monoclinic N₂Zr₅ in C2/c, no. 15 was studied in DFT-r2SCAN, where its first-step magnesium uptake by weight of starting material equals 5.0 %.
Within DFT-r2SCAN, Gd3ZrO in Pm-3m is found to have a first-step magnesium uptake by weight of starting material of 9.8 %.